Simulation summary

Compound	Symmetry	Theory	Result
Ba₂HgB₂O₆	Pnnm	r2SCAN0	volume of the conventional unit cell (22 atoms) 413.6 Å³
SbICl₆	P4̄2₁m	SevenNet-l3i5+D3(BJ) (machine-learned potential)	volume of the conventional unit cell (Z = 2) 532.2 Å³; volume per atom 33.26 Å³
ZrHf₂Se₅Te	Cm	PBE+D3(BJ)	volume of the conventional unit cell (18 atoms) 452.6 Å³
TcO2	P21/c	DFT (r2SCAN)	volume of the conventional unit cell (12 atoms) 129.5 Å³
Hg₂CdS₃	Cc	Stillinger-Weber (force field)	volume of the conventional unit cell 600.7 Å³; number of formula units Z 4
ZrMgTe₂	P6₃/mmc	DFT (LDA)	volume of the conventional unit cell (Z = 2) 190.8 Å³
HgInCsSe₂	Cmme	r2SCAN+SOC	volume of the conventional unit cell 721.1 Å³; number of formula units Z 4
AgY₂Ge₂	P4/mbm	DFT (r2SCAN)	volume of the conventional unit cell (10 atoms) 217.0 Å³
MnCl2·2H2O	C2/m	r2SCAN+U+rVV10	volume of the conventional unit cell (Z = 2) 227.5 Å³
hexagonal ZnTe	P6₃mc	bond-order (force field)	volume of the conventional unit cell 109.6 Å³; number of formula units Z 2
MgPbSeTe	P2/m	DFT (r2SCAN)	volume of the conventional unit cell (8 atoms) 223.0 Å³; volume per atom 27.88 Å³
Ga₃CoLa	I4mm	DFT (r2SCAN)	volume of the conventional unit cell (Z = 2) 189.7 Å³; volume per atom 18.97 Å³
cubic PbTiO3	Pm-3m	DFT-PBEsol	volume of the conventional unit cell 60.26 Å³; number of formula units Z 1; volume per atom 12.05 Å³
Tl₂H₂F₅	P1̄	DFT (r2SCAN)	volume of the conventional unit cell 278.8 Å³; number of formula units Z 2
AgCsTe	P4/nmm	hybrid DFT (HSE06)	volume of the conventional unit cell (Z = 2) 217.7 Å³
CdS₂O₇	P1̄	PET-OMat-S (machine-learned potential)	volume of the conventional unit cell 328.2 Å³; number of atoms in the cell 20; volume per atom 16.41 Å³